Computed values

- ordered Rb₀.₅K₀.₅S (space group No. 189): derived from AFQMC on cohesion (with the RPA's size correction) electron correlation contribution to the cohesive energy 1.22 eV/atom
- BaSn3S4 (space group Pm): derived from AFQMC on cohesion (with the RPA's size correction) electron correlation contribution to the cohesive energy 1.81 eV/atom